First-principles data

crystal & space group & case & functional & result \\
\hline
C$_{16}$H$_{30}$CrO$_4$P$_2$ & P-1, #2 & - & r2SCAN+rVV10 & number of electrons in occupied 3d states per Cr atom 5.5; centre of gravity of the occupied Cr 3d states with respect to the top of the valence band -1.46 eV; number of electrons in occupied 1s states per H atom 0.7; centre of gravity of the occupied H 1s states with respect to the top of the valence band -5.66 eV; number of electrons in occupied 2p states per C atom 3.0; centre of gravity of the occupied C 2p states with respect to the top of the valence band -5.38 eV \\
Au$_3$Y & Pmmn, #59 & - & r²SCAN & Bader volume averaged over Y sites 13.8 Å³; Bader volume averaged over Au sites 21.8 Å³ \\
Ga$_2$ZnSiP$_4$ & I-42m, #121 & - & r²SCAN & theoretical density 3.78 g/cm³; E$_{hull}$ (compound itself excluded from the hull) 1 meV per atom; atomization energy per atom 3.63 eV per atom \\
orthorhombic Ba$_3$P$_4$(010)/indium monoselenide (0001) (P6$_3$/mmc) & - & - & r2SCAN+rVV10 with HSE06 band edges & valence band offset of Ba$_3$P$_4$ with respect to InSe 0.923 eV; conduction band offset of Ba$_3$P$_4$ with respect to InSe 0.872 eV \\
Ta6O13(TeO3)2 & P63/m & - & HSE & calculated band gap 4.37 eV \\
single-layer arsenene supported on indium(101) & - & - & r2SCAN+rVV10 & unrelaxed work of separation W$_{sep}$ 0.453 J/m^2; equilibrium interlayer distance d$_{eq}$ 3.01 Å; work function Φ of the contact 3.91 eV; sheet-induced vacuum level shift 0.227 eV \\
La$_2$CaSe$_4$ & P2/m, #10 & T/K = 300 & r2SCAN+rVV10 & a-axis κ$_{ph}$ within one 100 nm crystallite 2.0 W/m-K; single-grain lattice thermal conductivity κ$_l$ (b axis, 100 nm grain) 2.9 W/m-K; κ$_L$ along c in a single 100 nm grain 1.6 W/m-K \\
RhMoTiHf & F-43m, #216 & - & r²SCAN & closest Hf–Mo contact distance 2.76 Å; closest Hf–Rh contact distance 2.76 Å; closest Ti–Mo contact distance 2.76 Å \\